{"formula": "C8H12MnN2O4S", "sg": "Pmc21", "xc": "r2SCAN+rVV10", "electron DOS mass m_de [m_0]": 6.0, "N_c at room temperature [cm^-3]": 3.7e+20, "ΔE to next CB (same spin) [eV]": 0.00, "hole effective mass m_p* [m_0]": 9.6, "density of states effective mass of holes [m_0]": 8.7, "N_v at room temperature [cm^-3]": 6.4e+20}
{"formula": "cesium bismuth telluride (Cs8Bi2Te)", "sg": "Immm", "xc": "r2SCAN+rVV10", "electron DOS mass m_de [m_0]": 0.25, "N_c at room temperature [cm^-3]": 3.1e+18, "CB1–CB2 separation [eV]": 0.77, "hole effective mass m_p* [m_0]": 1.5, "density of states effective mass of holes [m_0]": 2.1, "N_v at room temperature [cm^-3]": 7.9e+19}
{"formula": "rubidium metasilicate", "sg": "P21/c", "xc": "r²SCAN", "electron DOS mass m_de [m_0]": 0.48, "N_c at room temperature [cm^-3]": 8.2e+18, "CB1–CB2 separation [eV]": 0.55, "density of states effective mass of holes [m_0]": 21, "N_v at room temperature [cm^-3]": 2.5e+21, "valence-band separation E_v1 − E_v2 [eV]": 0.00}
{"formula": "RbNpGeO5", "sg": "C2/c", "xc": "r²SCAN", "electron DOS mass m_de [m_0]": 5.3, "N_c at room temperature [cm^-3]": 3.1e+20, "ΔE to next CB (same spin) [eV]": 0.00, "hole effective mass m_p* [m_0]": 23, "density of states effective mass of holes [m_0]": 14, "N_v at room temperature [cm^-3]": 1.3e+21}
{"formula": "C18H18Cl2N2", "sg": "P21/c", "xc": "r2SCAN+rVV10", "electron DOS mass m_de [m_0]": 7.1, "N_c at room temperature [cm^-3]": 4.7e+20, "CB1–CB2 separation [eV]": 0.00, "hole effective mass m_p* [m_0]": 5.9, "density of states effective mass of holes [m_0]": 6.1, "N_v at room temperature [cm^-3]": 3.8e+20}
{"formula": "strontium lanthanum silver telluride (SrLaAgTe3)", "sg": "Pnma", "xc": "r2SCAN+rVV10", "electron DOS mass m_de [m_0]": 0.88, "N_c at room temperature [cm^-3]": 2.1e+19, "CB1–CB2 separation [eV]": 0.09, "hole effective mass m_p* [m_0]": 0.97, "density of states effective mass of holes [m_0]": 1.4, "N_v at room temperature [cm^-3]": 4.2e+19}
{"formula": "lanthanum zinc indium selenide (LaZnInSe3)", "sg": "Pnma", "xc": "r2SCAN+rVV10", "electron DOS mass m_de [m_0]": 1.3, "N_c at room temperature [cm^-3]": 3.6e+19, "CB1–CB2 separation [eV]": 0.00, "hole effective mass m_p* [m_0]": 0.91, "density of states effective mass of holes [m_0]": 1.1, "N_v at room temperature [cm^-3]": 2.9e+19}
{"formula": "KAs4O6I", "sg": "P6/mmm", "xc": "r2SCAN+rVV10", "electron DOS mass m_de [m_0]": 1.1, "N_c at room temperature [cm^-3]": 2.9e+19, "CB1–CB2 separation [eV]": 0.00, "hole effective mass m_p* [m_0]": 0.92, "density of states effective mass of holes [m_0]": 2.2, "N_v at room temperature [cm^-3]": 8.3e+19}